Calculated properties

We ran MACE-MPA-0 (machine-learned potential) on the sodium aluminum vanadium oxide NaAlVO$_4$ (space group I$\bar{4}$) and found that its conventional cell volume (Z = 2) is 216.6 Å³.
When the titanium niobium boride TiNb$_3$B$_4$ (space group Pmm2) is calculated with GAM, the volume of the unit cell is 86.26 Å³ and the number of atoms in the cell is 8.
We ran r2SCAN on Hf2Ti3Co2Pd13 (space group P4/mmm) and found that its conventional cell volume (Z = 1) is 296.2 Å³.
We ran PBEsol on TiPdGe (space group P63mc) and found that its cell volume is 93.41 Å³ and its number of formula units Z is 2.
When Li2BeP4O12 (space group P-421c) is calculated with r2SCAN, the unit cell volume is 435.5 Å³ and the number of formula units Z is 2.
When intermetallic Zr$_2$FePt$_3$ (space group R$\bar{3}$m) is calculated with optB88-vdW (remark: doubtful), the unit cell volume (hexagonal axes, 18 atoms) is 301.0 Å³.
When hexagonal tungsten carbide (space group P$\bar{6}$m2) is calculated with PBE, the volume of the conventional unit cell (Z = 1) is 21.11 Å³.
When Sn$_2$S$_3$Se (space group P$\bar{1}$) is calculated with rVV10, the conventional cell volume is 299.7 Å³, the number of formula units Z is 2 and the volume per atom is 24.98 Å³.
We ran r2SCAN on ZrTi3N4 (space group Pm-3m) and found that its cell volume (8 atoms) is 82.30 Å³ and its volume per atom is 10.29 Å³.
We ran PET-OMAD-S (machine-learned potential) on NbSiC$_2$ (space group R3m) and found that its cell volume V (hexagonal axes, 12 atoms) is 146.1 Å³.
We ran HSE06 on SrMn$_3$InAl$_7$Te$_{16}$ (space group P1) and found that its conventional cell volume is 955.6 Å³, its number of formula units Z is 1 and its volume per atom is 34.13 Å³.
When intermetallic ErPt$_3$Ga$_2$ (space group P6$_3$/mmc) is calculated with r2SCAN, the cell volume (Z = 2) is 202.1 Å³ and the volume per atom is 16.84 Å³.